First-principles data

r2SCAN+rVV10 gives CdOH (space group C2/m) an E above hull of 72 meV/atom, a cohesion energy of 3.09 eV per atom and a ρ of 5.37 g/cc. DFT (r2SCAN) predicts that Ti$_3$O$_3$N$_2$ (space group Cmcm) has an average ħω_LO of 90 meV. hybrid DFT (HSE06) predicts that KLiO (space group P4/nmm) has a lowest zone-centre optic mode frequency (negative when imaginary) of 122.8 cm^-1. r2SCAN+U predicts that ZnNi$_4$O$_5$ (space group C2/m) has a ρ of 6.81 g/cc and an energy relative to competing phases of 25 meV/atom.